We ran r2SCAN+U on SrMoSiO5 in C2/c and found that its wavenumber shift per unit pressure of the highest-lying mode is 3.5 cm-1/GPa, its −∂ln ν/∂ln V for the topmost phonon mode is 0.50, its minimum of −∂ln ω_i/∂ln V over modes with ω_i ≥ 50 cm-1 is -2.6 and its bulk modulus is 129 GPa.
We ran r2SCAN on Tb5O4(SeO3)2Cl3 in No. 12 and found that its compression modulus is 65 GPa.
We ran HSE06 on Bi2Ge3Se6 in R3m and found that its calculated band gap is 0.00 eV.
We ran r2SCAN with spin–orbit coupling on Zr7O11N2 in No. 1 and found that its bandgap (r2SCAN, SOC included) is 3.63 eV.
We ran PBEsol on Ca2LaNbO6 in No. 146 (+1% (0001) biaxial strain) and found that its minimum optical phonon frequency ω_min at the Γ point (imaginary modes negative) is 132.8 1/cm, its mean electronic dielectric constant ε_∞ is 4.545, its direction-averaged n(0) is 2.132 and its double refraction (n_e − n_o) is -0.059.
We ran r2SCAN on ZrTi2O in No. 65 and found that its modulus of rigidity is 97.4 GPa, its E-modulus is 241 GPa, its Poisson's ratio is 0.24, its density is 5.69 g/cc, its hydrostatic bulk modulus is 152 GPa and its universal elastic anisotropy index is 0.16.
We ran r2SCAN+U on quadruple perovskite YCu3Co4O12 (at 600 kelvin) and found that its κ_L (isotopically pure) is 9.4 W/(m K), its constant-volume volumetric heat capacity ρc_v is 4.21 MJ/(m³ K), its C_v-weighted anharmonic phonon linewidth as % of frequency is 3.9 and its cubic force at classical thermal amplitudes (% of harmonic) is 18.
We ran r2SCAN on La6Ir3Ge in No. 11 and found that its number of 4s electrons per germanium atom in filled states is 1.4, its E_F-referenced center of mass of the occupied Ge 4s partial DOS is -7.72 eV, its number of 4p electrons per germanium atom in filled states is 3.0 and its E_F-referenced center of mass of the occupied Ge 4p partial DOS is -1.42 eV.
We ran r2SCAN on K2CrPN4 in No. 82 and found that its electronic DOS at the Fermi energy is 0.075 per eV per atom.
When TaW3 in No. 63 is calculated with r2SCAN+SOC, the average DOS within approximately ±0.2 eV of the Fermi level is 0.322 states/eV per atom.
When hole carriers in alpha-Na2MgPb is calculated with HSE06 with spin–orbit coupling, the Seebeck coefficient at 300 K and a carrier concentration of 1e+19 cm⁻³ is 4 uV/K and the Seebeck coefficient at 300 K and a carrier concentration of 1e+20 cm⁻³ is 11 uV/K.
We ran HSE06 on Ba3P3O10Cl in No. 29 and found that its calculated band gap is 7.04 eV.